Calculations on Gd1 Rb1 Se2 (space group #166) with r2SCAN+rVV10 yield a vibrational entropy (50 K) of 26.0 J/(mol K), a vibrational entropy (100 K) of 71.2 J/(mol K), a vibrational entropy (200 K) of 132.4 J/(mol K), a vibrational entropy (298 K) of 170.4 J/(mol K), a vibrational entropy (600 K) of 239.2 J/(mol K) and a vibrational entropy (1000 K) of 290.0 J/(mol K). With PBEsol+DMFT, we obtain for Ge1 Ni2 (space group #194) an electronic heat capacity coefficient γ of 5.460 mJ/(mol K²).